LDA predicts that tetragonal tantalum ruthenium silicide (TaRu₂Si) (P4/mmm) has a lowest optical phonon at the zone centre (negative if imaginary) of 134.0 cm⁻¹.

HSE06 predicts that tetragonal strontium magnesium palladium germanide (SrMgPdGe₂) (I4̄m2) (sheared by +4.5% between the [100] and [001] axes) has a lowest optical phonon at the zone centre (negative if imaginary) of 86.03 cm⁻¹.

PBEsol predicts that rhombohedral intermetallic V₄W (R3̄m) has a lowest optical phonon at the zone centre (negative if imaginary) of 185.5 cm⁻¹.

MACE-MPA-0 (machine-learned potential) predicts that cubic intermetallic MgRhNiIn (F4̄3m) has a lowest optical phonon at the zone centre (negative if imaginary) of 142.4 cm⁻¹.

PBEsol gives Li2TlAsS4 (I-42m) a lowest optical phonon at the zone centre (negative if imaginary) of 49.63 cm⁻¹, a mean electronic relative permittivity of 6.858 and a long-wavelength refractive index (mean over directions) of 2.619.

HSE06 predicts that orthorhombic PdSbAs (Pmn2₁) has a lowest optical phonon at the zone centre (negative if imaginary) of 83.42 cm⁻¹.

PET-MAD-S 1.6 (machine-learned potential) predicts that triclinic indium tin selenide (In₂SnSe₅) (P1) has a lowest optical phonon at the zone centre (negative if imaginary) of 33.01 cm⁻¹.

HSE06 predicts that orthorhombic intermetallic YGa (Cmcm) (at the lattice parameters of YSi) has a lowest optical phonon at the zone centre (negative if imaginary) of 99.18 cm⁻¹.

PBEsol gives rhombohedral intermetallic CaRhZn₂ (R3m) a lowest optical phonon at the zone centre (negative if imaginary) of 63.94 cm⁻¹, a resistivity from phonons at 300 K (in the basal plane) of 21.42 μΩ cm, a resistivity from phonons at 300 K (along c) of 67.37 μΩ cm, an electron-phonon coupling constant λ of 0.554 and an electrons' mean free path at 300 K of 5.511 nm.

EAM (force field) predicts that trigonal intermetallic Ni₂AgAl₃ (P3m1) (remark: doubtful: it relaxed to a cell whose proportions differ from the given one's by over 8%) has a lowest optical phonon at the zone centre (negative if imaginary) of 50.12 cm⁻¹.

MACE-MPA-0 (machine-learned potential) gives tetragonal magnesium cobalt nickel oxide (Mg₅CoNi₂O₈) (P4/mmm) (remark: not the ground state) a lowest optical phonon at the zone centre (negative if imaginary) of 122.8 cm⁻¹.

EAM (force field) predicts that trigonal intermetallic CoAuCu (P3m1) has a lowest optical phonon at the zone centre (negative if imaginary) of 69.65 cm⁻¹.

PBEsol predicts that rhombohedral Ga₃BP₄ (R3m) (under uniaxial strain of -2% in the [0001] direction) has a lowest optical phonon at the zone centre (negative if imaginary) of 65.42 cm⁻¹.

optB86b-vdW predicts that Tl2Se (P-3m1) has a lowest optical phonon at the zone centre (negative if imaginary) of 54.32 cm⁻¹.

r2SCAN predicts that trigonal beryllium cadmium selenide (BeCd₂Se₃) (P3m1) has a lowest optical phonon at the zone centre (negative if imaginary) of 22.67 cm⁻¹, a mean electronic relative permittivity of 6.248 and a long-wavelength refractive index (mean over directions) of 2.499.

SevenNet-0 (machine-learned potential) gives orthorhombic intermetallic NbNiMo₄ (Cmmm) a lowest optical phonon at the zone centre (negative if imaginary) of 76.98 cm⁻¹.